Computed values

Within r²SCAN, ScNi3Al2 (P6/mmm, no. 191) is found to have a wavelength at the reflectance minimum of 410 nm and a dip reflectance of 39 %.
Within r²SCAN, Zr3TiNb3N8 (R-3m, no. 166) is found to have a wavelength at the reflectance minimum of 460 nm and a dip reflectance of 23 %.
Within r²SCAN, Ba2MgAu3Sn4 (P-4m2, no. 115) is found to have a wavelength at the reflectance minimum of 480 nm and a dip reflectance of 45 %.
Within r²SCAN, La2SiN3 (Cmce, no. 64) is found to have a wavelength at the reflectance minimum of 610 nm and a dip reflectance of 9 %.
La4AgSe2S (P2/m, no. 10) was studied in r2SCAN+rVV10, where its wavelength at the reflectance minimum equals 530 nm and its dip reflectance equals 16 %.
Sc5Ru4In (P4/mmm, no. 123) was studied in r²SCAN, where its wavelength at the reflectance minimum equals 470 nm and its dip reflectance equals 41 %.
Within r²SCAN, HfZrSnN (P-6m2, no. 187) is found to have a wavelength at the reflectance minimum of 630 nm and a dip reflectance of 51 %.
YHg (Pm-3m, no. 221) was studied in r²SCAN, where its wavelength at the reflectance minimum equals 670 nm and its dip reflectance equals 48 %.